Simulation summary

CrIr₂Ge (Fm3̄m, no. 225) was studied in TM, where its atomic volume equals 13.9 Å³ per atom.

Within r2SCAN with HSE06 band edges, CsY(SeO4)2 (P-3m1) (remark: only lower bounds; The perfect crystal gains by a distortion that a defect or a carrier set off in another calculation, so it is probably unstable at 0 K, and these numbers are for the undistorted form) is found to have a p-type doping limit above the VBM of 1.78 eV.

ZrV₄S₈ (P6₃/mmc, no. 194) was studied in r²SCAN, where its density of states effective mass for electrons equals 5.1 m0, its electron effective density of states (Nc) at room temperature equals 2.9e+20 cm⁻³, its separation between the lowest conduction band and the next one of the same spin equals 0.00 eV, its hole effective mass m_h* equals 2.5 m0, its DOS effective mass m*_DOS (holes) equals 2.5 m0 and its 300 K effective density of valence-band states N_V equals 1e+20 cm⁻³.

Ba₃SrSb₂O₉ (P3̄m1, no. 164) was studied in r²SCAN, where its bulk modulus equals 114 GPa.

the LaCrSe₃(010) surface (Pnma, no. 62) (3.9 Å film) was studied in r²SCAN, where its surface electron affinity χ equals 5.09 eV.

CaMg₃Au (P2₁/m, no. 11) was studied in r²SCAN, where its volume-specific absorption cross-section σ_abs/V of a small sphere in H₂O (400–700 nm) equals 20 μm²/μm³ and its volume-specific absorption cross-section σ_abs/V of a small sphere in H₂O (700–1350 nm) equals 3.3 μm²/μm³.

A lead-for-tin substitution (PbSn) in CuSbSnS₄ (Imma, no. 74) (1 in 4) was studied in GGA-PBEsol, where its ΔE_sub equals 0.61 eV.

Ba₃In(BO₃)₃ (R3̄, no. 148) was studied in r²SCAN, where its enthalpy of formation equals -2.83 eV/atom.

Within r²SCAN, Al₂(SeO₄)₃ (R3̄, no. 148) is found to have a calculated density of 3.61 g/cm^3, a decomposition energy (negative if stable) of -23 meV/atom and an E_coh of 4.29 eV/atom. In the lab, it shows a density of 3.62 g/cm³ (rhombohedral, powder, X-ray density).

Within DFT-LDA, Co₂RuAl₃ (P4/mmm, no. 123) is found to have a mean density of states in a window of roughly ±0.2 eV centred on E_F of 0.457 states/eV per atom.

Within r²SCAN, Li₆Nb₂O₇ (P1̄, no. 2) is found to have a closest Nb–O contact distance of 1.91 angstrom and a closest Li–O contact distance of 1.92 angstrom.

Within r2SCAN+rVV10, the K₂PdAu₂(010) surface (Cmce, no. 64) is found to have an electron work function of 2.00 eV.

Within GGA-PBEsol, Zr3Ti3C2N4 (Pmm2) (-1.2% uniaxial strain along [010]) is found to have an atomic volume of 10.8 Å³ per atom.

Li₂Mn₃I₈ (R3̄m, no. 166) was studied in r2SCAN+U+rVV10, where its θ_CW equals 1.3 K.

rhombohedral MoS₂(0001) on an InN(112̄0) substrate was studied in r2SCAN+rVV10 with HSE06 band edges, where its ΔE_v (film relative to the substrate) equals -0.0410 eV and its ΔE_c (film relative to the substrate) equals 0.685 eV.

CuOsO₄ (P2/c, no. 13) was studied in r²SCAN, where its computed band gap with SOC equals 0.00 eV.

Within r²SCAN, Ba₂LaRuO₆ (C2/m, no. 12) is found to have a single-axis rms displacement u_rms (Ba, 0 K) of 0.040 angstrom, a single-axis rms displacement u_rms (La, 0 K) of 0.032 angstrom, a single-axis rms displacement u_rms (Ru, 0 K) of 0.030 angstrom and a single-axis rms displacement u_rms (O, 0 K) of 0.066 angstrom.

Ba₃Tm₂OsO₉ (P3̄m1, no. 164) was studied in HSE (remark: 4f levels left out), where its computed minimum direct energy gap equals 1.14 eV.

MgTaCu₂ (P4/mmm, no. 123) was studied in MACE-MPA-0 (machine-learned potential), where its atomic volume equals 15.1 Å³ per atom.

Within r²SCAN, Ca₂MgIn (Fm3̄m, no. 225) is found to have a Ca 3d partial density of states at the Fermi level per eV per Ca atom of 0.44, an In 5s partial density of states at the Fermi level per eV per In atom of 0.011 and an In 5p partial density of states at the Fermi level per eV per In atom of 0.54.

chalcopyrite-type BeSiP₂ was studied in DFT-LDA, where its enthalpy of formation equals -0.40 eV/atom.

Ag2HgGeTeSe3 (Cm) was studied in r2SCAN with spin–orbit coupling (remark: The undoped crystal's own electrons and holes change the coefficient by 10 μV/K or more up to 10¹⁹ per cm³ at 300 K, up to 10²⁰ at 600 K and up to 10²⁰ at 900 K, and the second set's often at heavier doping and lower temperature too. Those values, of which some even have their sign reversed, hang on the gap, and on giving electrons and holes the same relaxation time. r2SCAN usually makes a gap too narrow. HSE06 gives these bands a gap of 0.35 eV), where its intrinsic Seebeck coefficient along the direction of highest electrical conductivity at room temperature equals -5 uV/K, its intrinsic Seebeck coefficient along the direction of highest electrical conductivity at 600 K equals 19 uV/K, its intrinsic Seebeck coefficient along the direction of highest electrical conductivity at 900 K equals 11 uV/K, its undoped Seebeck coefficient along the second-best conducting direction at room temperature equals -84 uV/K, its undoped Seebeck coefficient along the second-best conducting direction at 600 K equals -73 uV/K and its undoped Seebeck coefficient along the second-best conducting direction at 900 K equals -93 uV/K.

Electrons in ZnBeSe2 (I-42d) was studied in HSE06 with spin–orbit coupling, where its peak thermoelectric power factor per relaxation time at room temperature equals 8.0 ×10¹⁰ W/(m K² s), its peak thermoelectric power factor per relaxation time at 600 K equals 27 ×10¹⁰ W/(m K² s) and its peak thermoelectric power factor per relaxation time at 900 K equals 53 ×10¹⁰ W/(m K² s).

Within r²SCAN, V₃Cr₃Mn₂ (Pmmm, no. 47) (remark: may be wrong, to judge by measurements) is found to have a magnetic Curie temperature of 2660 K, a MFA critical temperature T_c of 3640 K, a θ_CW of -7190 K and a bandwidth of spin-wave excitations of 928 meV.